Simulation summary

formula, space group, method, bare Drude plasma energy [eV], lowest principal unscreened plasma frequency [eV], lowest-energy plasmon [eV], solar absorptance at zero transmittance [%], luminous transmittance of a 10 nm thick film [%], width of the hyperbolic region [eV]
BiGeTe3, P21/m, r2SCAN+rVV10, 2.76, 1.22, 16.57, 48, 11, 0.00
monoclinic Zr4GeTe4, C2/m, r2SCAN+rVV10, 2.27, 1.19, 17.34, 56, 33, 0.45